{"compound": "Mg3Zn2Al", "space_group": "Fd-3m", "method": "r2SCAN", "nearest neighbours (Zn–Al) [Å]": 2.62, "nearest neighbours (Mg–Zn) [Å]": 2.83}
{"compound": "HgPu2Br6", "space_group": "C2/m", "method": "r²SCAN+rVV10", "nearest neighbours (Pu–Br) [Å]": 2.88, "nearest neighbours (Hg–Br) [Å]": 3.48}
{"compound": "SrSn4", "space_group": "Cmcm", "method": "r2SCAN", "nearest neighbours (Sn–Sn) [Å]": 2.90, "nearest neighbours (Sr–Sn) [Å]": 3.46}
{"compound": "Ca4CdO5", "space_group": "C2/m", "method": "r2SCAN", "nearest neighbours (Ca–O) [Å]": 2.36, "nearest neighbours (Cd–O) [Å]": 2.40}
{"compound": "Sc4Nb2Ga3C3", "space_group": "C2/c", "method": "r2SCAN", "nearest neighbours (Nb–C) [Å]": 2.13, "nearest neighbours (Sc–C) [Å]": 2.31, "nearest neighbours (Ga–Ga) [Å]": 2.70}
{"compound": "K2LiVSe4", "space_group": "Fddd", "method": "r²SCAN+rVV10", "nearest neighbours (V–Se) [Å]": 2.28, "nearest neighbours (Li–Se) [Å]": 2.51, "nearest neighbours (K–Se) [Å]": 3.38}
{"compound": "Th2Al2Se", "space_group": "R-3m", "method": "r²SCAN+rVV10", "nearest neighbours (Al–Al) [Å]": 2.47, "nearest neighbours (Th–Se) [Å]": 3.08}
{"compound": "Bi2ThO4Se", "space_group": "P4/mmm", "method": "r2SCAN", "nearest neighbours (Bi–O) [Å]": 2.33, "nearest neighbours (Th–O) [Å]": 2.41, "nearest neighbours (Bi–Se) [Å]": 3.33}
{"compound": "Y12Fe6In", "space_group": "Im-3", "method": "r2SCAN", "nearest neighbours (Fe–Fe) [Å]": 2.19, "nearest neighbours (Y–Fe) [Å]": 2.78, "nearest neighbours (Y–In) [Å]": 3.48}
{"compound": "HfVSb", "space_group": "I4/mmm", "method": "r2SCAN", "nearest neighbours (V–Sb) [Å]": 2.77, "nearest neighbours (Hf–Sb) [Å]": 2.88}
{"compound": "HfZr2Ga2", "space_group": "P4/mbm", "method": "r2SCAN", "nearest neighbours (Ga–Ga) [Å]": 2.55, "nearest neighbours (Zr–Ga) [Å]": 2.78, "nearest neighbours (Hf–Ga) [Å]": 2.87}
{"compound": "Li6PbI8", "space_group": "Fm-3m", "method": "r²SCAN+rVV10", "nearest neighbours (Li–I) [Å]": 3.03, "nearest neighbours (Pb–I) [Å]": 3.16}
{"compound": "Na2AgScCl6", "space_group": "R3", "method": "r²SCAN+rVV10", "nearest neighbours (Sc–Cl) [Å]": 2.48, "nearest neighbours (Ag–Cl) [Å]": 2.65, "nearest neighbours (Na–Cl) [Å]": 2.71}
{"compound": "Sc3Au", "space_group": "Pnma", "method": "r2SCAN", "nearest neighbours (Sc–Au) [Å]": 2.66}
{"compound": "CeU2S5", "space_group": "Pna2_1", "method": "r2SCAN", "nearest neighbours (U–S) [Å]": 2.66, "nearest neighbours (Ce–S) [Å]": 2.91}
{"compound": "YHf2Pd9", "space_group": "P4/mmm", "method": "r2SCAN", "nearest neighbours (Hf–Pd) [Å]": 2.77, "nearest neighbours (Pd–Pd) [Å]": 2.80, "nearest neighbours (Y–Pd) [Å]": 2.84}